First-principles data

r2SCAN+SOC predicts that holes in InGa2N3 (Cc) (remark: The undoped crystal's own electrons and holes change the coefficient by 10 μV/K or more up to 10¹⁸ per cm³ at 900 K, and the second set's often at heavier doping and lower temperature too. Those values hang on the gap, and on giving electrons and holes the same relaxation time. r2SCAN usually makes a gap too narrow. HSE06 gives these bands a gap of 1.92 eV) has a Seebeck coefficient at 300 K (doping 1e+18 per cm³) of 621 μV/K, a Seebeck coefficient at 300 K (doping 1e+19 per cm³) of 424 μV/K, a Seebeck coefficient at 300 K (doping 1e+20 per cm³) of 237 μV/K and a Seebeck coefficient at 300 K (doping 1e+21 per cm³) of 86 μV/K.